1. moncheite (platinum ditelluride): LDA cell volume (3 atoms) 70.47 Å³
2. Pb2Si4C3Ge3 (P3m1): rev-vdW-DF2 cell volume (Z = 1) 215.0 Å³, volume per atom 17.92 Å³
3. Ni3Ge (P63/mmc): r2SCAN+rVV10 cell volume (Z = 2) 87.39 Å³, volume per atom 10.92 Å³
4. CrNiTe2 (R3m): BLYP (remark: doubtful) cell volume (hexagonal axes) 341.4 Å³, number of atoms in the cell 12
5. CSi2 (I-4m2): GFN1-xTB (tight binding) cell volume (Z = 4) 171.5 Å³
6. Rh5CuZn4 (P4/mmm): r²SCAN cell volume 132.0 Å³, number of formula units Z 1
7. Sc2Co2Zn (Immm): PBEsol cell volume 150.8 Å³, number of formula units Z 2
8. bcc gold: PBE cell volume (2 atoms) 36.01 Å³
9. Ba2AsBr (R-3m): SevenNet-l3i5 (machine-learned potential) cell volume (hexagonal axes, 12 atoms) 470.0 Å³
10. ferric niobate (FeNbO4) (Pnc2): Hartree-Fock (remark: not the ground state) cell volume 132.0 Å³, number of formula units Z 2
11. LaUN2 (R-3m): r²SCAN cell volume (hexagonal axes) 195.7 Å³, number of formula units Z 3
12. Hf2Ga3 (Cmcm): PET-OMat-S (machine-learned potential) cell volume (20 atoms) 360.5 Å³